Ba1 Li2 O2 (P-3m1) | rigid-ion Morse (force field) | unit cell volume (Z = 1) 65.34 Å³ | volume per atom 13.07 Å³
Gd2 Li1 O6 Rh1 (P2_1/c) | r2SCAN meta-GGA | cell volume (Z = 2) 228.4 Å³ | volume per atom 11.42 Å³
Hg1 Pb1 Se2 (P3m1) | r2SCAN meta-GGA | unit-cell volume 120.7 Å³ | number of atoms in the cell 4
Cr1 La3 S6 (Pnnm) | r2SCAN meta-GGA | conventional cell volume (40 atoms) 906.8 Å³
VPb (P213) | r2SCAN+SOC | volume of the unit cell (Z = 4) 152.7 Å³
ordered NbAs0.25P0.75 (P1) | PET-OMAD-S (machine-learned potential) | unit cell volume 127.9 Å³ | number of atoms in the cell 8 | volume per atom 15.98 Å³
Ba5 Mg2 Sr4 (Pbam) | r2SCAN meta-GGA | unit-cell volume (22 atoms) 1212 Å³ | volume per atom 55.10 Å³
Li3Pd4Pb (I4/mmm) | r2SCAN meta-GGA | unit-cell volume 235.7 Å³ | number of formula units Z 2
L12 Cu3Al | r2SCAN meta-GGA | conventional cell volume (4 atoms) 48.40 Å³
Ag2 C3 Cs2 Si1 (Pmm2) | PBEsol+D3(BJ) (remark: doubtful: it relaxed to a cell whose proportions differ from the given one's by over 8%) | unit-cell volume (Z = 1) 241.0 Å³ | volume per atom 30.12 Å³
O2 Rb1 Sb1 (C2/c) | r2SCAN+rVV10 | cell volume 322.9 Å³ | number of formula units Z 4
Cu16InB15S32 (P-4) | r2SCAN meta-GGA | unit-cell volume (64 atoms) 926.1 Å³ | volume per atom 14.47 Å³